Computed values

hexagonal DyIr₃B₂ in #191 / r²SCAN / field gradient's asymmetry (B): 0.00
monoclinic Ta₂RuPt₆ in #12 / r²SCAN / field gradient's asymmetry (Ta): 0.88 / quadrupole coupling size (Ta): 354 MHz / highest NQR line (Ta): 69.4 MHz / field gradient Vzz (Ru): -5.21 ×10²¹ V/m² / field gradient's asymmetry (Ru): 0.36
rhombohedral HfCu₈Au₃ in #160 / r²SCAN / field gradient's asymmetry (Hf): 0.00
cubic Hf₆Os₇Al₁₆ in #225 / r²SCAN / field gradient's asymmetry (Hf): 0.00